First-principles data

crystal & space group & theory & result \\
\hline
Cr1 Mo2 V1 & Fm$\bar{3}$m, #225 & r²SCAN & volume 13.9 Å³ per atom \\
C6 Hf1 Nb5 & C2/m, #12 & r²SCAN & K$_{0}$ 301 GPa \\
Mg13Ag3 & P-6m2 & r²SCAN & number of electrons in occupied 4d states per Ag atom 9.9; normalized first moment of the occupied Ag 4d projected density of states about E$_{F}$ -5.23 eV \\
Mg8 O16 Si3 Ti1 & Pm, #6 & MACE-MPA-0+D3(BJ) (machine-learned potential) & formation energy from the elements -3.04 eV per atom \\